First-principles data

As measured, Cu (Fm-3m) has a density of 8.93 g/cm³ (cubic, 298 K) and a cohesive energy of 3.49 eV per atom (fcc). At the r²SCAN level, Cu in Fm-3m shows a density of 9.25 g/cm³, an energy above competing phases of -2 meV/atom, a cohesive energy of 3.89 eV/atom and a states at Fermi level of 0.28 per eV per atom.
Experiment gives SiO2 (phase not stated) a density of 2.66 g/cm³ (298 K). Experiment gives SiO2 (quartz, P3121) a cohesive energy of 446 kcal/mol, or 6.45 eV per atom (298 K). At the r²SCAN level, monoclinic tridymite (SiO2) in Cc shows an energy above hull of 7 meV/atom, a cohesive energy of 6.46 eV/atom and a density of 2.25 g/cm³.
At the r²SCAN+rVV10 level, Ca2SnSe3 in P-3m1 shows an electron density of states mass of 0.32 m_e, an effective density of conduction states at 300 K of 4.6e+18 per cm³, a distance to the next conduction band of 0.98 eV, a hole mass of 0.45 m_e, a hole density of states mass of 0.45 m_e and an effective density of valence states at 300 K of 7.5e+18 per cm³.
According to r²SCAN+rVV10, P6/mmm NbAu2(11-20) on I4/mmm BaO2(001) (remark: this method failed a lab check: work of separation) has a work of separation of 3.11 J/m².
At the r²SCAN with HSE06 band edges level, the phosphorus vacancy (V_P) in CdGa4P4S in R3m (crystallographic site 3a located at 0, 0, 0.05) (remark: further charges may be stable) shows a transition level above valence band (+3/+1) of 0.20 eV, a transition level below conduction band (+3/+1) of 2.17 eV, a transition level above valence band (+1/0) of 1.16 eV, a transition level below conduction band (+1/0) of 1.20 eV, a transition level above valence band (0/-1) of 1.36 eV and a transition level below conduction band (0/-1) of 1.00 eV.
At the isotropic Eliashberg theory in r²SCAN level, the magnesium nickel phosphide MgNi4P3 in P4/mmm shows a superconducting temperature by isotropic Eliashberg theory in r2SCAN, with any correction for spin-orbit coupling of 0.3 K.
According to r²SCAN, ZrFeAl intermetallic in Imma has a reflectance (450 nm) of 50 %, a reflectance (550 nm) of 54 %, a reflectance (633 nm) of 56 % and a reflectance (650 nm) of 56 %.
At the HSE06 level, a randomly mixed alloy of Hf0.75Zr0.25Se3 in P21/m shows a calculated band gap with spin-orbit coupling of 0.93 eV, a calculated least direct gap of 1.32 eV and a calculated gap bowing of -0.05 eV.
According to r²SCAN+SOC, electron carriers in coulsellite (Na3CaMg3AlF14) has a Seebeck coefficient at 900 K (doping 1e+18 per cm³) of -561 μV/K, a Seebeck coefficient at 900 K (doping 1e+19 per cm³) of -364 μV/K and a Seebeck coefficient at 900 K (doping 1e+20 per cm³) of -176 μV/K.
At the r²SCAN level, the (001) facet of strontium orthostannate (Sr2SnO4) in P42/ncm shows a surface energy of 0.84 J/m².
At the HSE06 level, the thallium praseodymium promethium telluride Tl3PrPm2Te6 in C2/m (remark: 4f levels left out) shows a calculated least direct gap of 1.80 eV, a calculated band gap with spin-orbit coupling of 0.82 eV and a calculated least direct gap with spin-orbit coupling of 1.63 eV.
At the r²SCAN level, the cesium actinium protactinium oxide Cs4AcPa3O12 in Im-3m shows a mean Bader charge (Cs) of 0.84 e, a mean Bader charge (Ac) of 2.33 e, a mean Bader charge (Pa) of 2.94 e and a mean Bader charge (O) of -1.21 e.
According to r²SCAN, rubidium hexafluorostannate (Rb2SnF6) in P-3m1 has an electrons per atom (filled shells, Rb 4p) of 6.0, a band centre from the valence band top (filled shells, Rb 4p) of -6.21 eV, an electrons per atom (filled shells, Sn 5s) of 0.5, a band centre from the valence band top (filled shells, Sn 5s) of -4.69 eV, an electrons per atom (filled shells, Sn 5p) of 0.7 and a band centre from the valence band top (filled shells, Sn 5p) of -2.45 eV.
According to PET-MAD-S 1.6 (machine-learned potential), SnZn3Se2STe in Cm has a shear modulus (Hill average) of 13.77 GPa, a Young's modulus (Hill average) of 37.51 GPa, a Poisson's ratio (Hill average) of 0.362, a longitudinal speed of sound in a polycrystal of 3.510 km/s, a transverse speed of sound in a polycrystal of 1.633 km/s and an elastic Debye temperature of 186.2 K.
According to HSE06, a carbon dopant on an arsenic site (C_As) in magnesium gallium tin arsenide MgGa2SnAs4 in I-42m has a transition level above valence band (0/-1) of 0.03 eV and a transition level below conduction band (0/-1) of 1.14 eV.
At the r²SCAN+rVV10 with HSE06 band edges level, ZnPS3 on GeS shows an electron barrier from the lower sheet into the upper of -0.251 eV.